Calculated properties

1. ordered TbNi3In0.5Al4.5 (space group No. 191), element: In: r²SCAN, harmonic one-dimensional root-mean-square displacement of indium at 298 K from r2SCAN 0.088 Å